First-principles data

Within r²SCAN, Ag<sub>13</sub>Zn<sub>2</sub> (space group P-1, triclinic) is found to have a magnetic moment per atom of 0.00 Bohr magnetons per atom.

Within r2SCAN+rVV10, Cl<sub>4</sub>FrH<sub>2</sub>Rb (space group I422, tetragonal) is found to have a ΔE(VB1–VB2) of 0.00 eV.

Within r²SCAN, Pt<sub>3</sub>Zn<sub>5</sub> (space group Cmmm, orthorhombic) is found to have a bare conduction-electron plasma energy E<sub>p</sub> of 5.79 eV, a smallest principal value of unscreened ħω_p of 4.87 eV, an energy of the lowest plasmon mode of 13.79 eV, a plasmonic quality factor −ε<sub>1</sub>/ε<sub>2</sub> at 633 nm of 0.55, a solar absorptivity of the opaque material of 37 % and a daylight transmittance of a 10 nm film of 33 %.

S<sub>4</sub>Ta<sub>2</sub>Ti (space group C2/m, monoclinic) was studied in r²SCAN, where its Ta–S nearest-neighbor distance equals 2.45 Å and its Ti–S nearest-neighbor distance equals 2.46 Å.

Within r²SCAN, CoFeNbZn (space group F-43m, cubic) is found to have a Bader partial charge averaged over Nb sites of 0.91 e, a Bader partial charge averaged over Fe sites of -0.31 e, a Bader partial charge averaged over Co sites of -0.51 e and a Bader partial charge averaged over Zn sites of -0.09 e.

Within r²SCAN, the 151Eu Mössbauer spectrum of EuFe2As2 (space group I4/mmm) is found to have a chemical isomer shift of europium with respect to EuF<sub>3</sub> of -11.5 mm/s, a signed quadrupole coupling constant (QCC) of Eu of 3.97 mm/s, a Eu-site V<sub>zz</sub> of 3.16 ×10²¹ V/m² and an EFG asymmetry parameter η at the Eu site of 0.58.

F<sub>6</sub>Na<sub>2</sub>Pd (space group P-3m1, trigonal) was studied in HSE06, where its volume equals 12.7 Å³/atom.

ScHf2Ru4Al (space group R-3m) was studied in r²SCAN, where its occupation n_3d per Sc atom equals 1.8, its occupied Sc 3d band centre relative to E<sub>F</sub> equals -2.11 eV, its occupation n_5d per Hf atom equals 2.9, its occupied Hf 5d band centre relative to E<sub>F</sub> equals -2.56 eV, its occupation n_4d per Ru atom equals 7.5 and its occupied Ru 4d band centre relative to E<sub>F</sub> equals -2.11 eV.

Within r²SCAN, LaMg<sub>4</sub>Sc (space group F-43m, cubic) is found to have a real part of the relative permittivity at 633 nm of -4.7 and an imaginary relative permittivity (2nk) at 633 nm of 18.

Within r²SCAN, La<sub>2</sub>O<sub>5</sub>Sn (space group Pbam, orthorhombic) is found to have an elastic stiffness C44 of 80.9 GPa, an elastic stiffness C55 of 74.6 GPa and an elastic stiffness C66 of 50.5 GPa.

WMoVC3 (space group P-6) was studied in PBEsol, where its bulk modulus equals 355 GPa.

Zr3Rh2Si4 (space group C2/m) was studied in r²SCAN, where its ω<sub>p</sub> equals 2.85 eV, its r.m.s. Fermi speed equals 3.71 ×10⁵ m/s, its ρ·λ equals 24.5 ×10⁻¹⁶ Ω m², its smallest intraband plasma frequency equals 2.11 eV, its ħω_p (max) equals 3.26 eV and its figure of merit ρλ along the optimal transport axis equals 19.7 ×10⁻¹⁶ Ω m².

Within r2SCAN+rVV10, amorphous In64Ga23Hf13 oxide (remark: a learned potential made the glass) is found to have a mass density of 6.92 g cm⁻³.

Au<sub>4</sub>BiPd<sub>4</sub> (space group I4/mmm, tetragonal) was studied in r²SCAN, where its modulus of rigidity equals 27.9 GPa, its modulus of elasticity equals 78.8 GPa, its lateral contraction ratio ν equals 0.41, its ρ equals 15.3 g cm⁻³, its modulus of hydrostatic compression equals 149 GPa and its A<sub>U</sub> equals 1.1.

Zr on Nd's site in NdMoO4Br (space group P-1) (site 2i at 0.1 0.36 0.23) was studied in r2SCAN with HSE06 band edges (remark: further charges may be stable), where its zero-phonon transition energy for hole capture by the q = 0 defect equals 1.93 eV, its Franck-Condon shift d<sub>FC</sub> for capture of a hole by a center of charge 0 equals 1.28 eV, its average phonon energy ⟨ħω⟩ for hole trapping at a defect of charge 0 equals 57 meV and its classical NMP hole-capture barrier (initial charge state 0) equals 0.08 eV.

Within r²SCAN, Pd2Cu4Au3 (space group C2/m) is found to have a ρλ along the worst axis of 11.0 ×10⁻¹⁶ Ω m².